Simulation summary

Calculations on the Sr self-interstitial in SrAlF5 (strontium pentafluoroaluminate) in P2_1/c with r²SCAN with HSE06 band edges (remark: further charges may be stable) yield a charge-state transition level (2+/+) referenced to the VBM of 8.39 eV, a charge-state transition level (2+/+) under the CBM of 1.42 eV, a charge-state transition level (+/0) referenced to the VBM of 9.22 eV and a charge-state transition level (+/0) under the CBM of 0.60 eV.
Calculations on the Hf vacancy in pyrochlore lanthanum hafnium oxide in Fd-3m with HSE06 yield a charge-state transition level (0/-) referenced to the VBM of 1.73 eV and a charge-state transition level (0/-) under the CBM of 4.25 eV.